Within HSE06+D3, Sb4As2TeS3 (Cm) (+1.6% uniaxial strain along [010]) is found to have a unit-cell parameter a of 10.97 Å, a lattice parameter b of 4.061 Å, a lattice parameter c of 12.65 Å, a calculated density of 5.541 g/cc, an avg. NN distance r_NN of 2.501 Å and a minimum first-shell coordination distance d_min of Sb of 2.414 Å.
TlFeF₆ (No. 148) was studied in r2SCAN, where its unit-cell parameter a equals 5.145 Å and its lattice parameter c equals 14.38 Å.
Within PBEsol, GdFe2 (F-43m) is found to have a unit-cell parameter a of 7.125 Å, a calculated density of 9.876 g/cc and an avg. NN distance r_NN of 2.662 Å.
SrScSb (No. 139) was studied in r2SCAN, where its unit-cell parameter a equals 4.654 Å and its lattice parameter c equals 16.82 Å.
Within r2SCAN, YSc₃In₂N₆ (No. 38) (ε_biax = -2.4% in the (001) plane) is found to have a unit-cell parameter a of 4.534 Å, a lattice parameter b of 4.534 Å, a lattice parameter c of 14.16 Å, a calculated density of 6.134 g/cc, an avg. NN distance r_NN of 2.255 Å and a minimum first-shell coordination distance d_min of In of 2.267 Å.
Ba4TiRu3O12 (R-3m) (at 5 GPa) was studied in r2SCAN, where its unit-cell parameter a equals 5.666 Å, its lattice parameter c equals 28.16 Å, its calculated density equals 6.951 g/cc, its avg. NN distance r_NN equals 2.144 Å, its minimum first-shell coordination distance d_min of Ba equals 2.769 Å and its distance from barium to the furthest atom in its first coordination sphere equals 2.955 Å.
Within r2SCAN, Ni₅Cu₆ (No. 12) is found to have a unit-cell parameter a of 12.71 Å, a lattice parameter b of 3.521 Å, a lattice parameter c of 5.585 Å, a calculated density of 9.307 g/cc, an avg. NN distance r_NN of 2.466 Å and a β angle of the conventional unit cell of 105.5 deg.
Within HSE06, CuSnF6 (P-1) (-4.5% uniaxial strain along [010]) is found to have a unit-cell parameter a of 5.177 Å, a lattice parameter b of 5.130 Å, a lattice parameter c of 5.435 Å, a calculated density of 4.444 g/cc, an avg. NN distance r_NN of 1.934 Å and a minimum first-shell coordination distance d_min of Cu of 1.930 Å.
Within r2SCAN, the point defect Mn_V in V₂WFe (No. 225) (1 in every 16 substituted) (remark: doubtful: the cells may be in different spin or electronic states, so their differences needn't come from the stated change) is found to have a unit-cell parameter a of 5.996 Å, a mean distance between the dopant and its 8 nearest neighbours of 2.584 Å and a relative change in volume per atom of 3.663 %.
NiO₂F₂ (No. 2) (-2.4% [010] uniaxial strain) was studied in r2SCAN+rVV10, where its unit-cell parameter a equals 4.727 Å, its lattice parameter b equals 4.767 Å, its lattice parameter c equals 5.306 Å, its calculated density equals 4.017 g/cc, its avg. NN distance r_NN equals 1.599 Å and its minimum first-shell coordination distance d_min of F equals 1.812 Å.
MgNi₈ (No. 139) (AFM, alternating (001) planes) was studied in PBEsol, where its unit-cell parameter a equals 7.461 Å, its lattice parameter c equals 3.512 Å, its calculated density equals 8.389 g/cc and its avg. NN distance r_NN equals 2.420 Å.
Within PBEsol, Heusler Ni2HfAl (Fm-3m) is found to have a unit-cell parameter a of 6.020 Å. Experiment gives Ni2HfAl (Fm-3m) a = 6.081 Å (Cu2MnAl type).